Computed values

Crystal & Space group & Method & R2SCAN gap without the coupling [eV] \\
\hline
SrCaPb2Cl8 (strontium calcium lead chloride) & P2/m & r²SCAN & 3.96 \\